[DFT-r2SCAN] triclinic AcAg5S4 (#2): d_NN(Ag–S) = 2.37 Å, d_NN(Ac–S) = 2.95 Å
[DFT-r2SCAN] tetragonal LaNiPdGe2 (#119): d_NN(Ni–Ge) = 2.47 Å, d_NN(Pd–Ge) = 2.47 Å, d_NN(La–Ge) = 3.30 Å
[r2SCAN+rVV10] beta-K2SO4-type rubidium tetrabromozincate: d_NN(Zn–Br) = 2.39 Å, d_NN(Rb–Br) = 3.40 Å
[DFT-r2SCAN] triclinic Ti2ON2 (#1): d_NN(Ti–N) = 1.92 Å, d_NN(Ti–O) = 1.99 Å
[r2SCAN+rVV10] monoclinic Rb2ScPaSe4 (#10): d_NN(Sc–Se) = 2.78 Å, d_NN(Pa–Se) = 2.88 Å, d_NN(Rb–Se) = 3.32 Å
[DFT-r2SCAN] tetragonal SrIrZnGa2 (#123): d_NN(Ir–Ga) = 2.39 Å, d_NN(Ir–Zn) = 2.43 Å, d_NN(Sr–Zn) = 3.37 Å
[DFT-r2SCAN] tetragonal NiInIO6 (#102): d_NN(I–O) = 1.89 Å, d_NN(Ni–O) = 2.06 Å, d_NN(In–O) = 2.12 Å
[r2SCAN+U+rVV10] monoclinic K2Mn3I8 (#12): d_NN(Mn–I) = 2.87 Å, d_NN(K–I) = 3.44 Å
[DFT-r2SCAN] monoclinic Cs2GaH3P4O14 (#14): d_NN(H–O) = 1.02 Å, d_NN(P–O) = 1.49 Å, d_NN(Ga–O) = 1.96 Å, d_NN(Cs–O) = 3.14 Å
[DFT-r2SCAN] orthorhombic Na2SiAs2 (#72): d_NN(Si–As) = 2.37 Å, d_NN(Na–As) = 2.97 Å
[DFT-r2SCAN] orthorhombic TiPdAs (#62): d_NN(Pd–As) = 2.46 Å, d_NN(Ti–As) = 2.62 Å
[r2SCAN+rVV10] triclinic C8H6Cl2LiN2O5 (#2): d_NN(O–H) = 0.97 Å, d_NN(C–N) = 1.16 Å, d_NN(C–O) = 1.23 Å, shortest C–C distance = 1.37 Å, d_NN(C–Cl) = 1.70 Å, d_NN(Li–O) = 1.87 Å
[r2SCAN+rVV10] orthorhombic Sr2CuAsP (#59): d_NN(Cu–P) = 2.28 Å, d_NN(Cu–As) = 2.35 Å, d_NN(Sr–P) = 3.17 Å
[DFT-r2SCAN] tetragonal PbBiNpO6 (#102): d_NN(Np–O) = 1.90 Å, d_NN(Bi–O) = 2.10 Å, d_NN(Pb–O) = 2.33 Å
[r2SCAN+U] tetragonal CaCoFeF6 (#102): d_NN(Co–F) = 2.02 Å, d_NN(Fe–F) = 2.03 Å, d_NN(Ca–F) = 2.20 Å
[DFT-r2SCAN] rhombohedral Cs2NaGa3F12 (#166): d_NN(Ga–F) = 1.83 Å, d_NN(Na–F) = 2.27 Å, d_NN(Cs–F) = 3.07 Å